| compound | space group | system | functional | result |
|---|---|---|---|---|
| BaZr2O5 | C2/m | - | DFT (r2SCAN) | electrons per atom (filled shells, Ba 5p) 5.9; band centre from the valence band top (filled shells, Ba 5p) -10.63 eV; electrons per atom (filled shells, Zr 4d) 1.8; band centre from the valence band top (filled shells, Zr 4d) -3.09 eV; electrons per atom (filled shells, O 2p) 5.0; band centre from the valence band top (filled shells, O 2p) -2.11 eV |
| CuScSnS4 | Imma | at 300 kelvin | DFT (r2SCAN) | lattice thermal conductivity 4.6 W/(m K); isotopically pure lattice thermal conductivity 4.7 W/(m K); lattice thermal conductivity in 100 nm grains 2.4 W/(m K); lattice thermal diffusivity 2.5 mm²/s; isochoric heat capacity 1.85 MJ/(m³ K); heat capacity weighted anharmonic linewidth percent of frequency 2.9 |
| (110) ordered Hg0.25Cd0.75Te surface | P-43m | outermost layer Cd2Te2, subsurface HgCdTe2, from the bulk band edges | hybrid DFT (HSE06) | surface electron affinity 4.46 eV |
| CsSrCO3F | P-6m2 | - | vdW-DF2 | lowest optical phonon at the zone centre (negative if imaginary) 90.89 cm⁻¹ |
| NiPt | I4/mmm | - | DFT (r2SCAN) | mean Bader charge (Ni) 0.33 e; mean Bader charge (Pt) -0.33 e |
| lithium cobalt phosphate | C2/c | at 300 kelvin | r²SCAN+U | frequency below which heat is carried in 100 nm grains (50%) 108 cm-1; frequency below which heat is carried in 100 nm grains (90%) 240 cm-1 |
| PdAu3Ga3 | C2/m | - | DFT (r2SCAN) | width of hyperbolic range 0.00 eV; mean interband ε2 from 800 to 2500 nm 51 |
| TiV2Mo6 | C2/m | - | DFT (r2SCAN) | interband ε2 (0.5 eV) 111; interband ε2 (0.75 eV) 82; interband ε2 (1 eV) 52; interband ε2 (1.25 eV) 40; interband ε2 (1.5 eV) 35; interband ε2 (2 eV) 30 |
| (10-10) NiAs-type iron mononitride surface | - | - | DFT (r2SCAN) | work function 5.33 eV |
| Rb2Mg2W3O12 | P2_13 | - | hybrid DFT (HSE06) | calculated least direct gap 6.07 eV; calculated band gap with spin-orbit coupling 6.04 eV |
| ZrCuSn | Pnma | - | a calculation of the electrons' pair interaction (RPA screening on LDA's bands) | screened Coulomb repulsion μ 0.22 |
| Bi2Te3 | C2/m | interstitial Li | the study of a defect (r²SCAN+rVV10, against HSE06's band edges) | defect's formation energy in mid-gap, under the growth that favours it 0.35 eV; interstitial's formation energy in mid-gap, from its element -1.54 eV |